DFT results

scandium iodide in Cmcm
functional: r2SCAN+D3(BJ)+SOC
volume of the conventional unit cell (16 atoms): 599.5 Å³

NbRu2Mo in P4mm
functional: r2SCAN
unit-cell volume: 62.53 Å³
number of formula units Z: 1
volume per atom: 15.63 Å³